Calculated properties

[HSE12s] Pd4InGaAl4 (C2/m): unit cell volume = 333.6 Å³, number of atoms in the cell = 20
[BEEF-vdW] BeZnTe2 (Cm): unit cell volume (Z = 2) = 212.0 Å³, volume per atom = 26.51 Å³